compound & symmetry & theory & remark & K/μ & v_l [km/s] & speed of sound (transverse waves) [km/s] & average acoustic velocity [km/s] & θ_Debye [K] & κ_ph,min [W m⁻¹ K⁻¹] \\
\hline
tetragonal InNi2Ti2 & P4/mbm & DFT (r2SCAN) & metallic, and in good metals electrons carry most of the heat & 2.07 & 5.80 & 3.14 & 3.51 & 426 & 1.1 \\
Sc3Ru3As2P & P-62m & DFT (r2SCAN) & metallic, and in good metals electrons carry most of the heat & 1.73 & 6.44 & 3.68 & 4.09 & 486 & 1.2 \\
BaI2·2H2O & C2/c & DFT (r2SCAN) & - & 2.17 & 3.03 & 1.62 & 1.81 & 202 & 0.49 \\
tetragonal SnAu4Ag3 & I4/mmm & DFT (r2SCAN) & metallic, and in good metals electrons carry most of the heat & 6.34 & 3.14 & 1.14 & 1.29 & 146 & 0.44 \\
orthorhombic CdDyCsSe3 & Cmcm & r2SCAN+rVV10 & - & 1.51 & 3.01 & 1.79 & 1.98 & 188 & 0.37 \\
orthorhombic In3RhSc2YGe2 & Amm2 & DFT (r2SCAN) & metallic, and in good metals electrons carry most of the heat & 1.67 & 4.96 & 2.86 & 3.18 & 346 & 0.79 \\
tetragonal GaMnTi2 & P4/mmm & DFT (r2SCAN) & metallic, and in good metals electrons carry most of the heat & 2.41 & 5.23 & 2.70 & 3.03 & 360 & 0.95 \\
cubic Cr4CuGeS8 & F-43m & DFT (r2SCAN) & metallic, and in good metals electrons carry most of the heat & 2.35 & 5.77 & 3.01 & 3.36 & 383 & 0.96 \\
trigonal Ga2Cu2MgLa & P-3m1 & DFT (r2SCAN) & metallic, and in good metals electrons carry most of the heat & 1.79 & 4.76 & 2.70 & 3.00 & 336 & 0.80 \\
monoclinic EuAl3B4O12 & C2 & DFT (r2SCAN) & - & 3.03 & 8.16 & 3.91 & 4.39 & 627 & 2.0 \\
monoclinic AgOF2 & C2 & r2SCAN+rVV10 & - & 2.02 & 2.61 & 1.43 & 1.59 & 186 & 0.47 \\
hexagonal YO3H3 & - & DFT (r2SCAN) & - & 2.35 & 5.78 & 3.02 & 3.37 & 490 & 1.6 \\